{"compound": "TiMo5", "space_group": "P-3m1", "method": "PET-OMAD-S (machine-learned potential)", "cell volume [Å³]": 91.50, "number of atoms in the cell": 6}
{"compound": "Mg4SnO5", "space_group": "Cmcm", "method": "r2SCAN+rVV10", "volume of the unit cell [Å³]": 497.6, "number of atoms in the cell": 40, "volume per atom [Å³]": 12.44}
{"compound": "ordered Sn0.25Si0.125Ge0.625", "space_group": "P-42m", "method": "r²SCAN", "unit cell volume [Å³]": 202.0, "number of atoms in the cell": 8, "volume per atom [Å³]": 25.25}
{"compound": "KAlTe2", "space_group": "I4/mcm", "method": "r²SCAN", "unit-cell volume [Å³]": 523.8, "number of formula units Z": 4, "volume per atom [Å³]": 32.74}
{"compound": "NbMn4Cd", "space_group": "F-43m", "method": "r²SCAN", "volume of the conventional unit cell (Z = 4) [Å³]": 400.1}
{"compound": "CoSn4", "space_group": "Ccce", "method": "HSE", "unit cell volume (Z = 4) [Å³]": 434.5}
{"compound": "BaGdO2", "space_group": "C2/m", "method": "GGA-PBEsol", "unit-cell volume [Å³]": 134.4, "number of atoms in the cell": 8}
{"compound": "Mg2CdO3", "space_group": "I4/mmm", "method": "GGA-PBEsol", "unit cell volume (Z = 2) [Å³]": 130.6}
{"compound": "orthorhombic NiSi", "space_group": "Pnma", "method": "PET-OMat-S (machine-learned potential)", "unit cell volume [Å³]": 96.95, "number of atoms in the cell": 8, "volume per atom [Å³]": 12.12}
{"compound": "In2GaSb2As", "space_group": "Imm2", "method": "GGA-PBEsol", "unit-cell volume (Z = 2) [Å³]": 365.3}
{"compound": "Sc4Ir7Ge6", "space_group": "Im-3m", "method": "r²SCAN", "unit cell volume (34 atoms) [Å³]": 540.6}
{"compound": "CaTi2Te5", "space_group": "C2/m", "method": "r²SCAN", "unit-cell volume (160 atoms) [Å³]": 4725, "volume per atom [Å³]": 29.53}